compound	space group	system	theory	median mean free path (MFP) of heat-conducting phonons [nm]	median velocity of the phonons responsible for heat conduction [km/s]	median lifetime of heat-carrying phonons [ps]
Ba2FeSbO6	Fm-3m, No. 225	evaluated at temperature T = 600 K	r²SCAN+U	16	3.3	4.5
Tl2SrO4	Pnma	at 300 K	r2SCAN	10	1.9	6.3
Heusler Fe2TiSi	-	evaluated at temperature T = 300 K	r2SCAN	55	3.8	18
2H-gallium(II) sulfide	-	evaluated at temperature T = 300 K	r²SCAN+rVV10	140	2.6	41
Sr6MnIn(BO3)6	P-1, No. 2	evaluated at temperature T = 600 K	r²SCAN+U	14	3.1	2.8
chalcopyrite AgInSe2	I-42d	at 300 K	r²SCAN+rVV10	3.6	1.3	2.9
Cs2KBP2	C2/m, No. 12	evaluated at temperature T = 300 K	r²SCAN+rVV10	9.7	1.4	6.4
Zn3Al2SeS5	R3, No. 146	evaluated at temperature T = 600 K	r2SCAN	91	2.7	30
AuAsO4	C2/c, No. 15	evaluated at temperature T = 300 K	r2SCAN	41	2.3	18
Sr3InRhO6	R-3c, No. 167	evaluated at temperature T = 300 K	r2SCAN	29	3.0	8.1
TaOI2	C2/m, No. 12	evaluated at temperature T = 300 K	r²SCAN+rVV10	40	2.7	15
K2Sn2Si2O7	P-3m1, No. 164	evaluated at temperature T = 300 K	r2SCAN	20	2.8	7.7